r2SCAN run on calcium monocarbide [Immm, No. 71] finished: magnetic moment per formula unit = 0.00 μB
r2SCAN run on silver monochloride [P3m1, No. 156] finished: net magnetic moment = 0.00 μB per formula unit
r2SCAN+rVV10 run on iron dichloride [P31m, No. 157] finished: total spin moment = 0.00 μB/formula unit
r2SCANh run on LiCuZnS2 [P3m1, No. 156] finished: total spin moment = 0.00 μB/formula unit